Computed values

- ZnInVF6 (C2, monoclinic): HSE highest V on-site moment magnitude within atom-centered spheres 1.54 μ_B
- Ba2CaF8 (Cm): HSE highest F on-site moment magnitude within atom-centered spheres 0.56 μ_B
- LaCrTaO6 (P-31c, trigonal): HSE highest Cr on-site moment magnitude within atom-centered spheres 1.69 μ_B
- CaBiMn2O6 (Pmn21, orthorhombic): HSE highest Mn on-site moment magnitude within atom-centered spheres 3.16 μ_B
- Sr3Nb2MoO9 (P-3m1, trigonal): HSE highest Mo on-site moment magnitude within atom-centered spheres 1.42 μ_B, highest Nb on-site moment magnitude within atom-centered spheres 0.13 μ_B